Task: estimate the DFT-r2SCAN result for La2Ir3CuSi4 (No. 115).
Answer: density of states at the Fermi level 0.52 per eV per atom